Formula; Space group; System; Method; Remark; Result
Te2O5; P21; C on O's site, site 2a at 0.03 0.65 0.1, in equilibrium with the phases into which the crystal would decompose; r2SCAN with HSE06 band edges; further charges may be stable; "E_form at the VBM (q = +2) 2.81 eV; E_form at the VBM (q = +1) 4.45 eV; E_form at the VBM (q = 0) 5.99 eV; E_form at the VBM (q = -2) 11.79 eV"
Hf3O3N2; Cm; interstitial N, in the growth that favours it most; r2SCAN with HSE06 band edges; further charges may be stable; E_form at the VBM (q = -1) 5.43 eV
MgCdSe2; R3m; N on Se's site, site 3a at 0 0 0.37, in the growth that favours it most; r2SCAN+rVV10 with HSE06 band edges; further charges may be stable; "E_form at the VBM (q = +3) 3.31 eV; E_form at the VBM (q = +2) 3.31 eV; E_form at the VBM (q = +1) 3.29 eV; E_form at the VBM (q = 0) 3.12 eV; E_form at the VBM (q = -1) 3.51 eV"
skippenite (Bi2TeSe2); R-3m; N on Te's site, in the growth that favours it most; r2SCAN+rVV10 with HSE06 band edges; -; "E_form at the VBM (q = +1) 3.58 eV; E_form at the VBM (q = -1) 3.85 eV"
moissanite-6H (silicon carbide); -; H in an interstitial position, defect formation energy minimized over growth conditions; r2SCAN with HSE06 band edges; -; "E_form at the VBM (q = +1) 1.31 eV; E_form at the VBM (q = 0) 3.68 eV; E_form at the VBM (q = -1) 4.91 eV"
BaCaMgAsP; Cmc2_1; substitutional C impurity at the P site, defect formation energy minimized over growth conditions; r2SCAN+rVV10 with HSE06 band edges; -; "E_form at the VBM (q = 0) 2.26 eV; E_form at the VBM (q = -1) 2.90 eV"
Cd4TeSe3; R3m; Se on Te's site, in the growth that favours it most; r2SCAN+rVV10 with HSE06 band edges; Its formation energy is below zero at every Fermi level, so either the crystal takes up this defect in bulk, or a competing phase that would limit it isn't listed; "E_form at the VBM (q = +1) 0.34 eV; E_form at the VBM (q = 0) -0.13 eV"
C13H11ClCuN3; Cmc2_1; substitutional O impurity at the Cl site, in equilibrium with the competing phases the host would decompose into; r2SCAN+rVV10 with HSE06 band edges; further charges may be stable; "E_form at the VBM (q = 0) 0.88 eV; E_form at the VBM (q = -1) 2.90 eV"
LiNbCl6 (lithium hexachloroniobate); R-3; H in an interstitial position, defect formation energy minimized over growth conditions; r2SCAN+rVV10 with HSE06 band edges; "further charges may be stable; The perfect crystal gains by a distortion that a defect or a carrier set off in another calculation, so it is probably unstable at 0 K, and these numbers are for the undistorted form"; "E_form at the VBM (q = +1) -1.50 eV; E_form at the VBM (q = 0) 0.89 eV; E_form at the VBM (q = -1) 4.80 eV"
zinc beryllium selenide ZnBeSe2; I-42d; Zn vacancy, defect formation energy minimized over growth conditions; r2SCAN with HSE06 band edges; -; "E_form at the VBM (q = +2) 1.68 eV; E_form at the VBM (q = -1) 2.55 eV; E_form at the VBM (q = -2) 3.81 eV"
KAuS5; Ibam; O on S's site, site 16k at 0.2 0.36 0.15, in the growth that favours it most; r2SCAN with HSE06 band edges; -; "E_form at the VBM (q = 0) 1.61 eV; E_form at the VBM (q = -1) 4.48 eV; E_form at the VBM (q = -2) 6.95 eV"
Mg4TeSe3; R3m; Al on Mg's site, site 3a at 0 0 0, in the growth that favours it most; r2SCAN+rVV10 with HSE06 band edges; further charges may be stable; "E_form at the VBM (q = +1) -1.41 eV; E_form at the VBM (q = -1) 3.49 eV"
AgCuHgSiS4; I-4; Hg vacancy, in the growth that favours it most; r2SCAN with HSE06 band edges; further charges may be stable; "E_form at the VBM (q = +2) 2.10 eV; E_form at the VBM (q = +1) 2.36 eV; E_form at the VBM (q = 0) 2.30 eV; E_form at the VBM (q = -1) 2.33 eV; E_form at the VBM (q = -2) 2.67 eV"
wurtzite zinc oxide; P6_3mc; substitutional Si impurity at the O site, defect formation energy minimized over growth conditions; r2SCAN with HSE06 band edges; further charges may be stable; "E_form at the VBM (q = +1) 3.80 eV; E_form at the VBM (q = 0) 6.29 eV"
HfZrO4; P-1; N on O's site, site 2i at 0.43 0.17 0.34, in the growth that favours it most; r2SCAN with HSE06 band edges; further charges may be stable; "E_form at the VBM (q = +3) -2.31 eV; E_form at the VBM (q = 0) 2.24 eV; E_form at the VBM (q = -1) 4.28 eV"
α-Bi2O2(SeO3); -; substitutional F impurity at the O site, at (0, 0, 0.25) on Wyckoff site 4a, growth optimized to form this defect; r2SCAN+rVV10 with HSE06 band edges; further charges may be stable; E_form at the VBM (q = +1) -1.86 eV
ZrO2; Pca21; Cu on Zr's site, in the growth that favours it most; r2SCAN with HSE06 band edges; further charges may be stable; "E_form at the VBM (q = +1) 2.26 eV; E_form at the VBM (q = -1) 4.56 eV; E_form at the VBM (q = -2) 6.47 eV; E_form at the VBM (q = -3) 10.18 eV"
CaCuSF; P4/nmm; O on F's site, in the growth that favours it most; r2SCAN with HSE06 band edges; -; "E_form at the VBM (q = 0) 1.10 eV; E_form at the VBM (q = -1) 1.22 eV"
Ba4In2Te2Se5; P4/mbm; substitutional Nd impurity at the In site, defect formation energy minimized over growth conditions; r2SCAN+rVV10 with HSE06 band edges; further charges may be stable; "E_form at the VBM (q = +1) 1.09 eV; E_form at the VBM (q = 0) 1.25 eV"
Mg2ZnSe2S; Cmc21; Se on S's site, in the growth that favours it most; r2SCAN with HSE06 band edges; Its formation energy is below zero at every Fermi level, so either the crystal takes up this defect in bulk, or a competing phase that would limit it isn't listed; "E_form at the VBM (q = +1) -0.14 eV; E_form at the VBM (q = 0) -0.11 eV"
Cd5OS4; I-4m2; substitutional Li impurity at the Cd site, 4e site at (0, 0, 0.22), most favorable growth conditions for the defect; r2SCAN with HSE06 band edges; further charges may be stable; "E_form at the VBM (q = 0) 1.74 eV; E_form at the VBM (q = -1) 2.42 eV"
CaV2O6 (calcium metavanadate); C2/m; substitutional N impurity at the O site, Wyckoff 4i, x = 0.25, y = 0, z = 0.4, growth conditions giving the defect its lowest formation energy; r2SCAN with HSE06 band edges; further charges may be stable; "E_form at the VBM (q = +3) 0.24 eV; E_form at the VBM (q = +2) 1.40 eV; E_form at the VBM (q = +1) 2.77 eV; E_form at the VBM (q = 0) 4.03 eV; E_form at the VBM (q = -1) 6.32 eV"
Ba2SiSe4; P2_1/m; substitutional Br impurity at the Se site, 2e site at (0.64, 0.25, 0.95), most favorable growth conditions for the defect; r2SCAN+rVV10 with HSE06 band edges; -; "E_form at the VBM (q = +1) -0.38 eV; E_form at the VBM (q = 0) 1.50 eV; E_form at the VBM (q = -1) 3.52 eV"
BaHf(PO4)2; C2/m; substitutional N impurity at the O site, lattice site 8j, frac. coords. 0.03 0.26 0.31, grown under conditions where the defect forms most readily; r2SCAN with HSE06 band edges; -; "E_form at the VBM (q = 0) 2.44 eV; E_form at the VBM (q = -1) 4.95 eV"